Calculated properties

Formula & Space group & System & Method & Result \\
\hline
monoclinic (H3O)CF3SO3 & P21/c, #14 & - & r2SCAN+rVV10 & electron density-of-states effective mass 1.4 mₑ; conduction band effective density of states N_c at 300 K 4e+19 per cm³; energy offset of the second conduction band from the first 0.48 eV; valence-band hole effective mass 11 mₑ; valence band DOS mass 14 mₑ; effective density of states at the valence band edge at 300 K 1.3e+21 per cm³ \\
monoclinic In2Ga2S5Se & C2, #5 & uniaxial [100] strain of -3% & MACE-MPA-0 (machine-learned potential) & ΔE vs. the undeformed cell 3.964 meV/atom; longitudinal stress in uniaxial tension (+) or compression (−) -2.013 GPa \\